First-principles data

[PBE0] alpha-Al2O3 (R-3c), N on O's site next to Y on Al's site (remark: the host may rearrange around N_O–Y_Al(+3)): binding energy (positive if they attract) (N_O(+3) + Y_Al(0) → N_O–Y_Al(+3)) = 0.78 eV
[hybrid DFT (HSE06)] monoclinic ZrO2 (P21/c), Sr on Zr's site next to interstitial H (remark: the host may rearrange around Sr_Zr(0)): binding energy (positive if they attract) (between neutral defects) = 4.04 eV
[hybrid DFT (HSE06)] GaN, interstitial Ga next to Cd substituting for Ga: binding energy (positive if they attract) (Cd_Ga(-1) + Ga_i(+3) → Cd_Ga–Ga_i(+2)) = 2.40 eV, binding energy (positive if they attract) (Cd_Ga(-1) + Ga_i(+1) → Cd_Ga–Ga_i(0)) = 0.94 eV
[PBE0] low quartz (SiO2), S substituting for O next to C substituting for Si (remark: C_Si–S_O can rearrange into a lower defect; the host may rearrange around C_Si–S_O(+2)): binding energy (positive if they attract) (C_Si(+1) + S_O(+1) → C_Si–S_O(+2)) = 1.84 eV